Calculated properties

Compound  Symmetry  Case  Method  Remark  Result
silver gold antimonide (Ag₄AuSb)  Pm  recoil-free γ-ray resonance absorption by antimony-121  r2SCAN  -  δ(Sb) relative to InSb -2.69 mm/s; signed quadrupole coupling constant (QCC) of Sb -4.28 mm/s; EFG V_zz (Sb) 9.75 ×10²¹ V/m²; Sb quadrupolar asymmetry parameter η_Q 0.37
Ru(HF2)F3  C2/c  99Ru Mössbauer spectrum  r2SCAN+rVV10  -  Ru IS vs. Ru metal -0.39 mm/s; signed quadrupole coupling constant (QCC) of Ru 0.25 mm/s; EFG V_zz (Ru) 3.21 ×10²¹ V/m²; Ru quadrupolar asymmetry parameter η_Q 0.91
potassium silver iodide (K₂AgI₃)  Pnma  -  r2SCAN+SOC  -  VB spin splitting 0.00 meV; α (VB spin splitting) 0.00 eV Å; SOC-induced conduction-band spin splitting 0.00 meV; coefficient α of the linear-in-k spin splitting in the conduction band 0.00 eV Å
ordered PtSe₀.₅S₀.₅  P4̄m2  holes  HSE06+SOC  -  Seebeck coefficient α for a doping density of 1e+18/cm³ at 600 K 717 uV/K; Seebeck coefficient α for a doping density of 1e+19/cm³ at 600 K 520 uV/K; Seebeck coefficient α for a doping density of 1e+20/cm³ at 600 K 330 uV/K; Seebeck coefficient α for a doping density of 1e+21/cm³ at 600 K 160 uV/K
Cu2O  Pn-3m  Cl on O's site next to N on O's site  HSE06  Cl_O–N_O can rearrange into a lower defect  transition level ε(+1/0) measured from the VBM 0.12 eV; transition level ε(+1/0) measured down from the CBM 1.91 eV
In₂AlP₂As  Cm  -  PET-MAD-S 1.6 (machine-learned potential)  -  wavenumber of the lowest-lying optical phonon at the Brillouin zone centre (negative if imaginary) 65.51 cm-1
intermetallic SrRhAl₃  P4/nmm  -  r2SCAN  -  EFG V_zz (Sr) 2.37 ×10²¹ V/m²; Sr quadrupolar asymmetry parameter η_Q 0.00; absolute value of eQV_zz/h at the strontium nucleus 17.4 MHz; highest-frequency Sr NQR line 2.91 MHz; EFG V_zz (Rh) 0.98 ×10²¹ V/m²; Rh quadrupolar asymmetry parameter η_Q 0.00
intermetallic Dy₆Ni₂Ga  Immm  -  r2SCAN  -  real part of the dielectric function at 633 nm -4.0; ε″(633 nm) 20
intermetallic Sc₂TiCu₃  Cmmm  using the Sc₂TiPd₃ cell parameters  PBEsol+DMFT  -  largest local d moment surviving at long times in the paramagnet 0.635 μB; maximum equal-time d-shell moment 1.760 μB; QP mass enhancement 1.287
molybdenum cobalt gallium carbide (MoCoGaC)  P6₃mc  -  PBEsol  -  wavenumber of the lowest-lying optical phonon at the Brillouin zone centre (negative if imaginary) 79.03 cm-1
CaZnPH  P6₃mc  -  r2SCAN  -  a-axis lattice constant 4.000 Å; unit cell dimension c 9.584 Å
LiNbO3-type ZnGeO3  R3c  Zn vacancy, in the growth that favours it most  r2SCAN with HSE06 band edges  -  formation energy for E_F in the middle of the band gap 2.61 eV
monoclinic HfO2  P21/c  Mg on Hf's site next to interstitial H  HSE06  -  spin magnetic moment in the -1 charge state 0 μB; spin magnetic moment in the -3 charge state 0 μB
sodium praseodymium erbium selenide (Na₂PrErSe₄)  P2/m  -  r2SCAN+rVV10  -  closest Er–Se contact distance 2.85 Å; closest Pr–Se contact distance 2.95 Å; closest Na–Se contact distance 2.97 Å
intermetallic Pd₃PtSn  Pnma  -  r2SCAN  -  imaginary part of the interband dielectric function at 0.5 eV 89; imaginary part of the interband dielectric function at 0.75 eV 83; imaginary part of the interband dielectric function at 1 eV 50; imaginary part of the interband dielectric function at 1.25 eV 36; imaginary part of the interband dielectric function at 1.5 eV 34; imaginary part of the interband dielectric function at 2 eV 23
uranium osmium germanide (U₄Os₇Ge₆)  Im3̄m  -  r2SCAN  -  magnetization M 0.43 μB/atom
ZnSe/ZnS on Zn0.4375Mg0.5625S(110)  -  -  HSE06+SOC  -  conduction band offset of ZnS with respect to ZnSe -0.0546 eV; valence band offset of ZnSe with respect to ZnS 0.736 eV; calculated band gap E_g of ZnSe 2.33 eV; calculated band gap E_g of ZnS 3.01 eV
hafnium chromium boride (HfCrB₄)  Pbam  -  r2SCAN  -  plasma energy ħω_p 3.53 eV; rms Fermi velocity ⟨v_F²⟩^(1/2) 3.92 ×10⁵ m/s; ρ_0λ product 16.9 ×10⁻¹⁶ Ω m²; smallest intraband plasma frequency 3.28 eV; largest principal value of ω_p 3.88 eV; product of bulk resistivity and mean free path (ρ_0λ) along the optimal axis 14.0 ×10⁻¹⁶ Ω m²
CsPO₂S  P1̄  -  r2SCAN+rVV10  -  n(Cs 5p) per atom summed over filled states 6.0; centroid of the occupied Cs 5p PDOS (E_VBM = 0) -6.69 eV; n(P 3p) per atom summed over filled states 1.3; centroid of the occupied P 3p PDOS (E_VBM = 0) -5.95 eV; n(O 2p) per atom summed over filled states 4.9; centroid of the occupied O 2p PDOS (E_VBM = 0) -3.89 eV
intermetallic Hf₅Mn₄Ni  P4/mmm  -  r2SCAN  -  plasma energy ħω_p 3.09 eV; rms Fermi velocity ⟨v_F²⟩^(1/2) 3.12 ×10⁵ m/s; ρ_0λ product 17.2 ×10⁻¹⁶ Ω m²; smallest intraband plasma frequency 1.00 eV; largest principal value of ω_p 3.72 eV; product of bulk resistivity and mean free path (ρ_0λ) along the optimal axis 11.9 ×10⁻¹⁶ Ω m²
ordered In₁.₉₃₇₅Ga₀.₀₆₂₅Se₂S  Cm  -  HSEsol  -  calculated band gap including spin-orbit coupling 2.24 eV; ρ 4.23 g/cc; ΔE vs. competing phases 53 meV/atom
intermetallic Sr₂MgIn  P4/mmm  -  r2SCAN  -  closest Sr–In contact distance 3.55 Å; closest Sr–Mg contact distance 3.55 Å
CdRhCl6  R-3  -  MS0  -  volume per atom 22.9 Å^3/atom
PtMo₂Se₂Te₄  P6̄m2  -  rev-vdW-DF2  -  average DOS within approximately ±0.2 eV of the Fermi level 0.401 states/eV per atom